DFT results

Q: What does rSCAN give for calcium gold silicide (CaAu2Si2) in I4/mmm?
A: The cell volume V is 188.7 Å³ and the number of atoms in the cell is 10.

Task: estimate the MACE-MPA-0 (machine-learned potential) result for the Mn-Pt-Ni compound Mn2Pt3Ni5 in P4/mmm.
Answer: cell volume V 130.0 Å³ and number of formula units Z 1